Calculated properties

r2SCAN meta-GGA gives NiSe4Zr2 [No. 8] a field gradient Vzz (Ni) of 0.54 ×10²¹ V/m², a field gradient's asymmetry (Ni) of 0.01, a quadrupole coupling size (Ni) of 2.12 MHz and a highest NQR line (Ni) of 1.06 MHz.
r2SCAN+U+rVV10 and HSE06 predicts that Cl6Rb2W [No. 12] has a static dielectric constant of 6.
In the lab, Ni2Si (anti-PbCl2 type, low-temperature form, Pnma) shows a formation enthalpy of -132 kJ/mol (298 K). DFT (PBEsol) gives dinickel silicide (Ni2Si) [No. 189] a formation energy of -0.6 eV/atom.
r2SCAN with HSE06 band edges predicts that substitutional silicon on the nitrogen site (SiN) in aluminium nitride (AlN) [No. 136] (remark: further charges may be stable) has a zero phonon line (hole capture at charge -1) of 3.13 eV, a relaxation energy (hole capture at charge -1) of 0.70 eV, a mean phonon energy (hole capture at charge -1) of 72 meV, a lower bound on the Huang Rhys factor (hole capture at charge -1) of 9.7 and an emission peak if radiative (hole capture at charge -1) of 2.43 eV.
r2SCAN+U predicts that the (0001) rhombohedral ferric sulphate surface (Fe-terminated, with 3 O beneath) has an outer atoms move out from slab middle (Fe) of -1.55 Å.
DFT (PBEsol) gives ordered Zr2Ni2Al0.5Ga0.5Sb [No. 82] a shear modulus (Hill average) of 79.78 GPa, a Young's modulus (Hill average) of 200.5 GPa, a highest zone-centre vibration of the computed cell of 323.0 cm⁻¹, an energy of mixing from Zr2Ni2GaSb and Zr2Ni2AlSb in the I-42d structure of 0.287 meV/atom, a Poisson's ratio (Hill average) of 0.257 and a longitudinal speed of sound in a polycrystal of 5.763 km/s.
r2SCAN+U predicts that BaCuF8Sr2 [No. 2] has a calculated least direct gap of 3.85 eV.
r2SCAN meta-GGA gives Ni4BP [P4/mmm] an absorption of a small sphere in water (400 to 700 nm) of 19 μm²/μm³ and an absorption of a small sphere in water (700 to 1350 nm) of 5.1 μm²/μm³.
r2SCAN+rVV10 with HSE06 band edges predicts that R-3m RbNdS2(10-11) on P21/c Ba3P14(10-1) (remark: 4f levels left out) has a valence offset (film less substrate) of -0.62 eV and a conduction offset (film less substrate) of 0.02 eV.
r2SCAN+rVV10 gives Fd-3m TiW(100) [bcc (100)] on Fm-3m CaTe(100) (remark: this method failed a lab check: work of separation) a work of separation of 1.34 J/m².
r2SCAN meta-GGA gives Y2Ni3GaSn4 [P-4m2] a density of 7.57 g/cm³.
r2SCAN+U predicts that CrVO3 [P1] has a bulk modulus of 228 GPa.
Boltzmann equation in r2SCAN gives AlCrN4O2P2 [No. 2] (temperature: 300, grain: 20) a mean width of the phonons, as a share of their frequency, at 300 K by the Boltzmann equation in r2SCAN of 0.45 % and a share of the lattice thermal conductivity that is tunnelling between modes at 300 K by the Boltzmann equation in r2SCAN of 0.79 %.
r2SCAN+D3(BJ)-ATM gives C6Cl6 [P21/c] (+1% biaxial strain in the (100) plane) an electron effective mass of 0.80 m_e.
r2SCAN+U gives F7K3Mo [No. 8] an energy above hull of 0.0 meV/atom and a density of 3.02 g/cm³.
r2SCAN meta-GGA predicts that a randomly substituted solid solution of Sr(InxY1−x)2O4 (x = 0.75) [No. 62] has a volume of 14 Å³/atom.
anisotropic Eliashberg theory in r2SCAN predicts that Al7Ti [No. 129] (spin-orbit: if heavy) has a superconducting temperature by anisotropic Eliashberg theory in r2SCAN, with any correction for spin-orbit coupling of 0.2 K.
r2SCAN+rVV10 predicts that Ni2BiS [Fmm2] has a volume of 17 Å³/atom.
MACE-MPA-0 (machine-learned potential) predicts that BiGaNb2Rh2 [No. 122] has a volume of 20 Å³/atom.
r2SCAN meta-GGA gives C3Nb4O2 [No. 164] a shear modulus of 63 GPa and a Young's modulus of 157 GPa.
r2SCAN+rVV10 predicts that BiCrO4 [No. 15] has a calculated band gap of 0.0 eV.
r2SCAN+rVV10 predicts that C7H8CuIN2O2 [No. 2] has an electron effective mass of 8.00 m_e.
r2SCAN+rVV10 gives substitutional chlorine on the sulfur site (ClS) (site 2 of 4) in ordered SnW0.5Mo0.5S4 [No. 187] (12.5% Cl doping) a net spin moment of the cell of 0.933 μB and a largest spin moment on one atom of 0.666 μB.
HSE06 hybrid DFT predicts that BBa3O7P [No. 186] has a calculated band gap of 5.0 eV.